Formula, Symmetry, Theory, Result
trigonal Hg5Se4Te, P3m1, r2SCAN, cell volume V 618.0 Å³; number of formula units Z 2; volume per atom 30.90 Å³
tetragonal Sr2HfPbO6, I4/m, WC, cell volume V (20 atoms) 283.2 Å³; volume per atom 14.16 Å³
orthorhombic InSbSe, Pnma, rev-vdW-DF2, cell volume V 356.2 Å³; number of atoms in the cell 12; volume per atom 29.68 Å³
monoclinic Li2US3, C2/m, SevenNet-0 (machine-learned potential), cell volume V (Z = 4) 468.7 Å³
LuBiO2I2, P4mm, r2SCAN+rVV10, cell volume V (6 atoms) 141.2 Å³
B20 CoSi, -, PBEsol, cell volume V (8 atoms) 85.12 Å³; volume per atom 10.64 Å³
CsCl-type YMg, -, PBEsol, cell volume V 53.08 Å³; number of formula units Z 1
orthorhombic Y3Pt, Pnma, PBEsol, cell volume V (Z = 4) 425.6 Å³; volume per atom 26.60 Å³